DFT results

[LDA] rhombohedral Pt3SO5 (space group R3, no. 146) (remark: doubtful: it includes the strain energy of another functional's geometry): formation energy = -0.7 eV/atom